Calculated properties

| crystal | space group | theory | result |
|---|---|---|---|
| InLaS₂ | R3m, No. 160 | r2SCAN meta-GGA | unit cell volume (hexagonal axes) 352.2 Å³; number of atoms in the cell 12; volume per atom 29.35 Å³ |
| Zr₄CN₃ | Pm-3m, No. 221 | HSE06 hybrid DFT | unit cell volume 97.00 Å³; number of formula units Z 1 |